DFT-r2SCAN run on Cu2ZnSnSeS3 (Cm), (001) face (remark: may be polar) finished: surface energy γ = 0.96 J m-2